First-principles data

Within DFT-r2SCAN, monoclinic Li₁₀Sr₅Ge₄SiO₂₀ (C2) is found to have a unit cell volume of 1888 Å³ and a number of atoms in the cell of 160.
AlB2-type TiB₂ (P6/mmm) was studied in rev-vdW-DF2, where its volume of the conventional unit cell equals 25.49 Å³, its number of formula units Z equals 1 and its volume per atom equals 8.498 Å³.
orthorhombic PdAuIn₄Sb₄ (C222) was studied in MACE-MPA-0 (machine-learned potential), where its volume of the unit cell (20 atoms) equals 517.2 Å³.
tetragonal Ta₃W₂Ti (P4/mmm) was studied in PET-OMat-S (machine-learned potential), where its unit cell volume (Z = 1) equals 103.8 Å³.
Within PET-OMat-S (machine-learned potential), CdMnSe2 (R3m) is found to have a volume of the unit cell (hexagonal axes, Z = 3) of 333.2 Å³ and a volume per atom of 27.76 Å³.
Within RPBE, beta-quartz SiO₂ is found to have a unit cell volume of 127.5 Å³ and a number of atoms in the cell of 9.
monoclinic ordered GaBr₁.₅Cl₀.₅ (Cm) was studied in r2SCAN+rVV10, where its unit cell volume (12 atoms) equals 361.1 Å³.
Within PET-OMat-S (machine-learned potential), tetragonal GaScAlN₃ (I4mm) is found to have a cell volume V (12 atoms) of 120.6 Å³.
tetragonal GdAu₂Si₂ (P4/nmm) was studied in BEEF-vdW, where its cell volume (10 atoms) equals 194.2 Å³.
Within r2SCAN+D4, rhombohedral In₃AlP₂As₂ (R3m) is found to have a volume of the unit cell (hexagonal axes, 24 atoms) of 609.8 Å³.
Within DFT-r2SCAN, rhombohedral GaAl₆N₃As₄ (R3m) is found to have a volume of the conventional unit cell (hexagonal axes) of 722.1 Å³ and a number of atoms in the cell of 42.
Within DFT-r2SCAN, monoclinic YNbO₄ (P2/c) is found to have a cell volume V of 146.6 Å³ and a number of atoms in the cell of 12.
SrPb3S4 (Pm-3m) was studied in PET-OMAD-S (machine-learned potential), where its conventional cell volume (8 atoms) equals 207.7 Å³.
Within DFT-PBE, BiMg2VO6 (Pnma) is found to have a conventional cell volume (40 atoms) of 548.4 Å³.
Ba2SrY3Ag3Sn3 (Imm2) was studied in DFT-HSE06, where its volume of the conventional unit cell (24 atoms) equals 712.8 Å³.
Within DFT-r2SCAN, orthorhombic Pd₄PtCu₃ (Immm) is found to have a unit cell volume of 219.8 Å³ and a number of formula units Z of 2.
Within r2SCAN+rVV10, hexagonal Zr₂Co₃Al (P6₃/mmc) is found to have a unit cell volume of 168.5 Å³ and a number of atoms in the cell of 12.
cubic Np₃Te₄ (I4̄3d) was studied in DFT-PBEsol, where its unit cell volume equals 761.9 Å³, its number of atoms in the cell equals 28 and its volume per atom equals 27.21 Å³.
Ce2USe5 (Pnma) was studied in r2SCAN+rVV10, where its conventional cell volume (32 atoms) equals 827.2 Å³ and its volume per atom equals 25.85 Å³.
orthorhombic URuB₄ (Cmmm) was studied in SevenNet-0 (machine-learned potential), where its unit cell volume equals 243.7 Å³ and its number of formula units Z equals 4.
Within DFT-HSE06, orthorhombic Ag₂MgF₄ (Cmmm) is found to have a unit cell volume of 229.0 Å³ and a number of atoms in the cell of 14.
Within DFT-HSE06, hexagonal Ti₃ZnN (P6₃/mmc) is found to have a unit cell volume of 135.7 Å³ and a number of formula units Z of 2.
Within DFT-r2SCAN, orthorhombic La₄Pt₃Ag (Pmm2) is found to have a unit cell volume of 208.6 Å³ and a number of formula units Z of 1.
Within DFT-r2SCAN, CaTa2O6 (Pm-3) is found to have a conventional cell volume of 470.9 Å³, a number of formula units Z of 4 and a volume per atom of 13.08 Å³.